First-principles data

We ran r²SCAN+D3(BJ)-ATM on ZnMgSe₂ in Cm and found that its mean electronic relative permittivity is 5.198 and its long-wavelength refractive index (mean over directions) is 2.280.

We ran DFT-PBEsol on CaS2 in C2/c (remark: doubtful) and found that its mean electronic relative permittivity is 7.583 and its long-wavelength refractive index (mean over directions) is 2.754.

We ran r²SCAN+D3(BJ)-ATM on Zn₃CdBe₂Te₆ in P3m1 ([11̄00], [112̄0] shear strain component = +4.5%) and found that its mean electronic relative permittivity is 7.495 and its long-wavelength refractive index (mean over directions) is 2.738.

We ran r²SCAN+D3(BJ)-ATM on ZrHfLa₂O₇ in Cm (at 15 GPa) and found that its mean electronic relative permittivity is 4.863 and its long-wavelength refractive index (mean over directions) is 2.205.

In the lab, ZrO2 (tetragonal, P42/nmc) shows a refractive index of 2.05 (film, visible region, approximate). In the lab, unstrained ZrO2 (tetragonal, P42/nmc) shows an electronic permittivity of 4.9 (average over directions). When tetragonal zirconium dioxide ([100], [001] shear strain component = +4.5%) is calculated with AM05, the mean electronic relative permittivity is 5.517 and the long-wavelength refractive index (mean over directions) is 2.349.

We ran DFT-PBEsol on Mg₂CaS₃ in C2/m and found that its mean electronic relative permittivity is 5.495 and its long-wavelength refractive index (mean over directions) is 2.344.

We ran DFT-PBEsol on BiSbNb₂O₈ in Cm and found that its mean electronic relative permittivity is 6.551 and its long-wavelength refractive index (mean over directions) is 2.559.

Experiment gives Na2ZrO3 (C2/c) a refractive index of 1.8 (at 589 nm, greatest principal value). We ran DFT-PBEsol on sodium metazirconate in Cmmm and found that its mean electronic relative permittivity is 3.789 and its long-wavelength refractive index (mean over directions) is 1.946.